In2AsP structure under an imposed strain of −2%
functional: HSE with spin-orbit coupling, exact exchange interpolated by composition
min(ΔE_ΓX, ΔE_ΓL): 0.879 eV

GaInSb2 structure under an imposed strain of −1.5%
functional: HSE with spin-orbit coupling, exact exchange interpolated by composition
min(ΔE_ΓX, ΔE_ΓL): 0.254 eV